crystal & space group & functional & result \\
\hline
Mg3Cu8Ge & R3m & DFT (r2SCAN) & shear modulus 39.7 GPa; Young's modulus 106 GPa; Poisson ratio 0.34; density 6.57 g/cm³; hydrostatic bulk modulus 110 GPa; universal anisotropy index 0.48 \\
La$_{2}$MnSb$_{4}$ & P-4m2 & r2SCAN+rVV10 & shear modulus 30 GPa; Young's modulus 77 GPa \\
Ba2Hg6Sc3CrRu4O24 & R-3 & r2SCAN+rVV10 & shear modulus 73 GPa; Young's modulus 194 GPa \\
BaGeTeO$_{6}$ & P-31c & DFT (r2SCAN) & shear modulus 49.4 GPa; Young's modulus 128 GPa; Poisson ratio 0.30; density 5.44 g/cm³; hydrostatic bulk modulus 100 GPa; universal anisotropy index 1.3 \\
Sc$_{3}$RuRh$_{2}$ & P4/mmm & DFT (r2SCAN) & shear modulus 65.1 GPa; Young's modulus 171 GPa; Poisson ratio 0.31; density 7.44 g/cm³; hydrostatic bulk modulus 151 GPa; universal anisotropy index 0.21 \\
CrIr$_{2}$Pd & R-3m & DFT (r2SCAN) & shear modulus 131 GPa; Young's modulus 336 GPa; Poisson ratio 0.28; density 16 g/cm³; hydrostatic bulk modulus 253 GPa; universal anisotropy index 0.66 \\
MnPt$_{3}$ & P6$_{3}$/mmc & DFT (r2SCAN) & shear modulus 73.1 GPa; Young's modulus 197 GPa; Poisson ratio 0.35; density 17.6 g/cm³; hydrostatic bulk modulus 219 GPa; universal anisotropy index 0.33 \\
Ru2NbIn & P4/mmm & DFT (r2SCAN) & shear modulus 90.6 GPa; Young's modulus 238 GPa; Poisson ratio 0.31; density 10.5 g/cm³; hydrostatic bulk modulus 211 GPa; universal anisotropy index 0.22 \\